BiSb3O8 (space group C2, no. 5), +1% biaxial strain in the (001) plane
functional: DFT-r2SCAN
lowest optical phonon at the zone centre (negative if imaginary): 58.35 cm⁻¹
mean electronic relative permittivity: 4.897
long-wavelength refractive index (mean over directions): 2.213

oxygen (space group P4_2/mnm, no. 136), at 3 GPa
functional: r²SCAN+D3(BJ)
remark: doubtful: two programs disagree under rVV10
lowest optical phonon at the zone centre (negative if imaginary): 17.33 cm⁻¹

Cd2PAt (space group I-42d)
functional: PET-MAD-S 1.6+D3(BJ) (machine-learned potential)
lowest optical phonon at the zone centre (negative if imaginary): 23.46 cm⁻¹

Cd2MgHg2ZnS6 (space group Cm, no. 8), -2% biaxial strain in the (001) plane
functional: DFT-PBEsol
lowest optical phonon at the zone centre (negative if imaginary): 21.66 cm⁻¹

Mg2NiCu (space group Fm-3m, no. 225)
functional: DFT (LDA)
lowest optical phonon at the zone centre (negative if imaginary): 119.3 cm⁻¹

bismuth oxyselenide (space group I4/mmm, no. 139)
functional: DFT-r2SCAN
lowest optical phonon at the zone centre (negative if imaginary): 15.75 cm⁻¹

Al5PAs2Sb2 (space group R3m, no. 160)
functional: DFT-PBEsol
lowest optical phonon at the zone centre (negative if imaginary): 39.63 cm⁻¹
mean lattice thermal conductivity at 300 K: 24.69 W/(m K)
lattice thermal conductivity across the c axis at 300 K: 28.75 W/(m K)
mean lattice thermal conductivity at 300 K with a single isotope of each element: 24.96 W/(m K)

KTlHfF6 (space group P312, no. 149)
functional: DFT-PBEsol
lowest optical phonon at the zone centre (negative if imaginary): -25.14 cm⁻¹
mean electronic relative permittivity: 2.235
long-wavelength refractive index (mean over directions): 1.495
birefringence (extraordinary less ordinary index): -0.098

Ca2NbIrO6 (space group Fm-3m)
functional: DFT-PBEsol
lowest optical phonon at the zone centre (negative if imaginary): -218.1 cm⁻¹
mean electronic relative permittivity: 7.841
long-wavelength refractive index (mean over directions): 2.800
birefringence (extraordinary less ordinary index): 0.000

B19 WIr, -0.8% biaxial strain in the (001) plane
functional: DFT-r2SCAN
lowest optical phonon at the zone centre (negative if imaginary): 99.20 cm⁻¹

Cs2Pt2NiSe4 (space group Fmmm)
functional: PET-OMat-S (machine-learned potential)
lowest optical phonon at the zone centre (negative if imaginary): 41.82 cm⁻¹

Pt3Ni2Ag (space group P4/mmm, no. 123)
functional: PET-OMat-S (machine-learned potential)
lowest optical phonon at the zone centre (negative if imaginary): 55.44 cm⁻¹

In4Bi (space group P-3m1, no. 164), +0.8% uniaxial strain along [1-100]
functional: DFT-r2SCAN
lowest optical phonon at the zone centre (negative if imaginary): 15.19 cm⁻¹

Ta2Se (space group P4/nmm, no. 129), +2.4% uniaxial strain along [100], other dimensions held
functional: HSE06+D3(BJ)
lowest optical phonon at the zone centre (negative if imaginary): 47.17 cm⁻¹

MnAu2Ga (space group Fm-3m, no. 225)
functional: DFT-PBEsol
lowest optical phonon at the zone centre (negative if imaginary): 84.16 cm⁻¹

Rb2HgSe (space group Fm-3m, no. 225)
functional: DFT-PBEsol
lowest optical phonon at the zone centre (negative if imaginary): 41.54 cm⁻¹
mean electronic relative permittivity: 6.423
long-wavelength refractive index (mean over directions): 2.534
birefringence (extraordinary less ordinary index): 0.000

orthorhombic yttrium indium oxide, at 1.5 GPa
functional: DFT-r2SCAN
lowest optical phonon at the zone centre (negative if imaginary): 40.89 cm⁻¹
mean electronic relative permittivity: 4.214
long-wavelength refractive index (mean over directions): 2.053

Co4Ga3Ge (space group P4/mmm, no. 123), +1% uniaxial strain along [110]
functional: DFT-PBEsol
lowest optical phonon at the zone centre (negative if imaginary): 72.00 cm⁻¹

YPt3P (space group P4mm), -3% biaxial strain in the (001) plane, other dimensions held
functional: PET-MAD-S 1.6 (machine-learned potential)
lowest optical phonon at the zone centre (negative if imaginary): 86.56 cm⁻¹

MgZn4Se3Te2 (space group R3m, no. 160), +2% biaxial strain in the (0001) plane, other dimensions held
functional: PET-OMat-S (machine-learned potential)
lowest optical phonon at the zone centre (negative if imaginary): 32.57 cm⁻¹

Al5N2P2As (space group R3m, no. 160), -3% uniaxial strain along [1-100]
functional: DFT-r2SCAN
lowest optical phonon at the zone centre (negative if imaginary): 58.67 cm⁻¹

NiAuBi3 (space group P2_1/m, no. 11), +2.25% shear strain between [010] and [001]
functional: DFT-PBEsol
lowest optical phonon at the zone centre (negative if imaginary): 30.41 cm⁻¹

LiCa4Ga3N6 (space group Im-3m, no. 229)
functional: SevenNet-0 (machine-learned potential)
lowest optical phonon at the zone centre (negative if imaginary): -120.0 cm⁻¹

Hg2Zn2SeTe3 (space group P-4m2, no. 115)
functional: DFT-HSE06
lowest optical phonon at the zone centre (negative if imaginary): 20.24 cm⁻¹

Ag2InAlTe2Se2 (space group P1, no. 1)
functional: DFT (LDA)
lowest optical phonon at the zone centre (negative if imaginary): 31.56 cm⁻¹

MgNiCuZn (space group F-43m, no. 216), at 2.5 GPa
functional: DFT-HSE06
lowest optical phonon at the zone centre (negative if imaginary): 136.4 cm⁻¹

rhombohedral potassium niobate (space group R3m, no. 160), -1% biaxial strain in the (11-20) plane
functional: DFT-PBEsol
lowest optical phonon at the zone centre (negative if imaginary): 139.5 cm⁻¹
mean electronic relative permittivity: 5.640
long-wavelength refractive index (mean over directions): 2.375
observed: unstrained KNbO3 (Amm2): electronic permittivity 4.5 (single crystal, at 1060 nm, square of refractive index at 1.06 um), refractive index 2.33 (at 633 nm)

InHCl (space group I4/mmm, no. 139)
functional: DFT (LDA)
remark: doubtful: it relaxed to a cell whose proportions differ from the given one's by over 8%
lowest optical phonon at the zone centre (negative if imaginary): 33.85 cm⁻¹

NaRbSeO4 (space group I-4, no. 82)
functional: DFT-PBEsol
lowest optical phonon at the zone centre (negative if imaginary): 28.80 cm⁻¹
mean electronic relative permittivity: 2.103
long-wavelength refractive index (mean over directions): 1.450
birefringence (extraordinary less ordinary index): -0.005

iodyl fluoride (space group Cc, no. 9)
functional: r²SCAN+D3(BJ)
remark: doubtful: it relaxed to a cell whose proportions differ from the given one's by over 8%
lowest optical phonon at the zone centre (negative if imaginary): 90.95 cm⁻¹

Si7C (space group I-42m, no. 121)
functional: DFT-r2SCAN
lowest optical phonon at the zone centre (negative if imaginary): 184.1 cm⁻¹
mean lattice thermal conductivity at 300 K: 96.97 W/(m K)
lattice thermal conductivity across the c axis at 300 K: 101.5 W/(m K)
lattice thermal conductivity along the c axis at 300 K: 88.00 W/(m K)
mean lattice thermal conductivity at 300 K with a single isotope of each element: 102.4 W/(m K)

Ga2Al2BAs5 (space group R3m, no. 160)
functional: PET-OMat-S+D3(BJ) (machine-learned potential)
lowest optical phonon at the zone centre (negative if imaginary): 42.72 cm⁻¹